C17H9Cl2NO3Zn [P-1] / r2SCAN+rVV10 / closest H–C contact distance 1.08 angstrom / closest C–O contact distance 1.25 angstrom / closest N–C contact distance 1.34 angstrom / shortest C–C distance 1.36 angstrom / closest N–Zn contact distance 2.11 angstrom / closest Zn–Cl contact distance 2.23 angstrom
ordered W0.5Mo0.5Se2 [Cmm2] / r2SCAN+rVV10 / volume per atom 21.0 Å3/atom
Zr2NiP [P21/m] / DFT (r2SCAN) / calculated bandgap energy 0.00 eV
amorphous As8Ge8Sb5Se79 / r2SCAN with HSE06's shift (remark: a learned potential made the glass) / RI at 1550 nm 2.703
Ni3In2Sn [P6/mmm] / DFT (r2SCAN) / electron-phonon interaction constant λel-ph 0.21 / proportion of the total e-ph coupling strength λ carried by the three lowest-lying branches 23 % / superconducting critical temperature Tc 0.00 K / superconducting critical temperature Tc (anisotropic calculation) 0.00 K / Sommerfeld constant γ including the electron-phonon factor (1 + λ) 11 mJ/(K² mol of formula units) / spin-summed Fermi-level DOS 0.64 per eV per atom
IrGeAs [Pmn21], temperature: 300 / Boltzmann equation in PET-MAD, on a structure that the potential relaxed and DFT didn't / coherence fraction κC/κL at 300 K (MLIP, BTE) 0.31 % / MLIP-BTE ratio of four-phonon to total scattering for heat-conducting modes at T = 300 K 4.4 % / phonon mean free path at which the normalized cumulative κL reaches 0.5 (BTE with an MLFF, T = 300 K) 66.0 nm / a-axis lattice thermal conductivity at 300 K (BTE, machine-learned potential) 15.54 W m-1 K-1 / bb component of the lattice thermal conductivity tensor at 300 K (BTE with MLIP force constants) 15.90 W m-1 K-1 / κph ∥ c (300 K, BTE, ML potential) 19.73 W m-1 K-1
AsHS2 [Pna2_1] / DFT-PBEsol / magnetic moment per atom 0.00 Bohr magnetons per atom
C15H18INO [P-1] / r2SCAN+rVV10 / calculated minimum direct band gap 3.22 eV / calculated E_gap with SO coupling 3.20 eV
LaPt2Sb2 [P4/nmm] / DFT (r2SCAN) / maximum ρλ over the transport axes 47.8 ×10⁻¹⁶ Ω m²
NiPtCuSn [Pmmm] / DFT (r2SCAN) / N(EF) with SOC 0.38 per eV per atom
Li7Mn5O12 [P2/m] / hybrid DFT (HSE06) / N(E) within ~0.4 eV of EF 0.079 states/eV per atom / spin polarisation in the vicinity of the Fermi level -100 % / largest single-site spin moment (m_max) 2.267 μ_B
MgBeZnSe3 [P3m1] / MACE-MPA-0 (machine-learned potential) / elastic stiffness constant C44 19.64 GPa / Hill-averaged Poisson ratio 0.312 / longitudinal sound velocity vl (polycrystalline) 4.766 km s⁻¹ / polycrystalline transverse sound velocity 2.493 km s⁻¹ / elastic-constant Debye temperature TD 293.2 K